Simulation summary

Pt5AgSi [P4/mmm, tetragonal] was studied in r²SCAN, where its rms displacement at 298 K (Pt, c) equals 0.077 Å, its rms displacement at 298 K (Pt, perpendicular to c) equals 0.077 Å, its rms displacement at 298 K (Ag, c) equals 0.074 Å, its rms displacement at 298 K (Ag, perpendicular to c) equals 0.078 Å, its rms displacement at 298 K (Si, c) equals 0.077 Å and its rms displacement at 298 K (Si, perpendicular to c) equals 0.077 Å.
strontianite (SrCO3) [Pnma] was studied in r²SCAN, where its rms displacement at 298 K (O, a) equals 0.121 Å, its rms displacement at 298 K (O, b) equals 0.095 Å and its rms displacement at 298 K (O, c) equals 0.099 Å.